## Gd2Ni2Sn [Cmmm]
DFT-r2SCAN results
energy above the convex hull: 34 meV atom⁻¹
cohesive energy: 4.66 eV per atom
density of states at the Fermi level: 0.67 per eV per atom
bare Sommerfeld coefficient: 7.90 mJ/(mol K²)
calculated density: 8.89 g/cc
DFT+SOC formation energy: -0.546 eV per atom

## Ni4Co5Ir [#156]
PBEsol+DMFT results
electronic specific heat coefficient: 123.4 mJ/(mol K²)

## gallium antimonate (GaSbO4) [#65]
r2SCAN, quasi-harmonic to first order, at constant pressure, with the electrons' part, if any results
r2SCAN-calculated heat capacity Cp at 300 K: 108.6 J/(mol K)

## amorphous Al66Ca20Si14 oxynitride with 17% N
r2SCAN+rVV10 results
remark: a learned potential made the glass
vibrational entropy at 300 K: 1.74 k_B per atom
zero point energy EZP: 88.6 meV atom⁻¹

## Ta9Ni2S6 [#189]
DFT-r2SCAN results
energy above the convex hull: 0.0 meV atom⁻¹
cohesive energy: 6.65 eV per atom
density of states at the Fermi level: 0.33 per eV per atom
bare Sommerfeld coefficient: 13.3 mJ/(mol K²)
calculated density: 10.66 g/cc
DFT+SOC formation energy: -0.844 eV per atom

## Sc2Zr3TaN6 [C2/m]
DFT-r2SCAN results
energy above the convex hull: 62 meV atom⁻¹
cohesive energy: 7.06 eV per atom
density of states at the Fermi level: 0.26 per eV per atom
bare Sommerfeld coefficient: 7.4 mJ/(mol K²)
calculated density: 7.57 g/cc
DFT+SOC formation energy: -1.911 eV per atom

## NiCsS [#12]
r2SCAN+rVV10 results
energy above the convex hull: 46 meV atom⁻¹
cohesive energy: 3.76 eV per atom
density of states at the Fermi level: 0.29 per eV per atom
bare Sommerfeld coefficient: 2.04 mJ/(mol K²)
calculated density: 4.76 g/cc

## AmBi3S6 [#11]
r2SCAN+rVV10 results
energy above the convex hull: 34 meV atom⁻¹
cohesive energy: 3.69 eV per atom
density of states at the Fermi level: 0.28 per eV per atom
bare Sommerfeld coefficient: 6.6 mJ/(mol K²)
calculated density: 6.97 g/cc
DFT+SOC formation energy: -0.735 eV per atom